β-silver aluminate by r2SCANh => cell volume V 202.7 Å³, number of formula units Z 4
orthorhombic Hf$_{3}$TaSiGe (space group Aem2) by r²SCAN => cell volume V 434.2 Å³, number of formula units Z 4, volume per atom 18.09 Å³
CsBaRhF6 (space group F-43m) by r²SCAN => cell volume V (36 atoms) 604.1 Å³, volume per atom 16.78 Å³
monoclinic Ca$_{2}$LaTaO$_{6}$ (space group C2/m) by AM05 => cell volume V 284.1 Å³, number of atoms in the cell 20